Simulation summary

Au<sub>2</sub>BeSiS<sub>4</sub> (space group I222); TASK; calculated direct–fundamental bandgap difference (TASK): 0.15 eV
ZnMg<sub>2</sub>S<sub>3</sub> (space group Cmc2<sub>1</sub>); TASK; calculated direct–fundamental bandgap difference (TASK): 0.00 eV